DFT results

Crystal	Space group	Theory	ΔE$_{g}$ (DFT) for the transition to the α-NaFeO$_{2}$-type phase [eV]	V(α-NaFeO$_{2}$ type)/V(original phase) − 1 [%]
CaSnP$_{2}$	I-42d	the relaxation of a second structure type (r2SCAN+rVV10)	-1.51	-16.0